DFT results

* magnesium vanadium chloride Mg2VCl6 [C2/m, no. 12]: r²SCAN + spin-orbit coupling magnetic anisotropy constant 0.014 MJ/m³, magnetic anisotropy energy 0.017 meV per magnetic atom
* C2H6MnO6S [Fddd]: r²SCAN + spin-orbit coupling magnetic anisotropy constant 0.014 MJ/m³, magnetic anisotropy energy 0.012 meV per magnetic atom